AsCaCuN [P4/nmm, tetragonal] by HSE03 -> calculated band-gap energy 0.0 eV
AlSi2SrZn2 [P-3m1, trigonal], same cell size and shape as SrMgZn2Si2 by optB86b-vdW -> electronic density of states near the Fermi level (within about 0.2 eV) 0.274 states/eV per atom